We ran r2SCAN+rVV10 on Rb3La2PmSe6 in C2/m (remark: 4f levels left out) and found that its energy above hull is 1 meV/atom and its density is 4.83 g/cm³. We ran r2SCAN on Se8TlV5 in No. 8 and found that its energy above hull is 4 meV/atom, its cohesive energy is 4.21 eV/atom, its density is 6.08 g/cm³ and its formation energy with spin-orbit coupling is -0.936 eV/atom. We ran r2SCAN on Ag3IF2 in C2/m and found that its energy above hull is 32 meV/atom, its cohesive energy is 2.79 eV/atom, its density is 6.30 g/cm³ and its formation energy with spin-orbit coupling is -0.849 eV/atom. We ran r2SCAN on wurtzite-stannite Cu2MnSe4Si and found that its energy above hull is 3 meV/atom, its cohesive energy is 3.74 eV/atom and its density is 5.03 g/cm³. When La3IrO7 in Cmcm is calculated with r2SCAN, the energy above hull is 0.0 meV/atom, the cohesive energy is 6.39 eV/atom, the density is 7.50 g/cm³ and the formation energy with spin-orbit coupling is -2.875 eV/atom. We ran r2SCAN+rVV10 on C12H13BN8 in No. 4 and found that its energy above hull is 185 meV/atom, its cohesive energy is 5.02 eV/atom and its density is 1.48 g/cm³. We ran r2SCAN on As4Be2SiSn in No. 82 and found that its energy above hull is 14 meV/atom, its cohesive energy is 3.64 eV/atom, its density is 4.69 g/cm³ and its formation energy with spin-orbit coupling is -0.259 eV/atom. We ran r2SCAN+rVV10 on HISeU in No. 160 and found that its energy above hull is 48 meV/atom, its cohesive energy is 4.22 eV/atom, its density is 7.74 g/cm³ and its formation energy with spin-orbit coupling is -1.106 eV/atom. When GeIKO6 in No. 149 is calculated with r2SCAN, the energy above hull is 6 meV/atom, the cohesive energy is 3.71 eV/atom, the density is 4.19 g/cm³ and the formation energy with spin-orbit coupling is -1.145 eV/atom. When Hg5CrO6 in C2/c is calculated with r2SCAN+U, the energy above hull is 0.0 meV/atom, the density is 8.75 g/cm³ and the formation energy with spin-orbit coupling is -0.859 eV/atom. In the lab, it shows a density of 8.91 g/cm³ (wattersite). When F4Pu2Se in No. 166 is calculated with r2SCAN+U, the energy above hull is 0.0 meV/atom and the density is 9.55 g/cm³. We ran r2SCAN+rVV10 on C7H11ClN2OS in C2 and found that its energy above hull is 208 meV/atom, its cohesive energy is 4.42 eV/atom and its density is 1.48 g/cm³.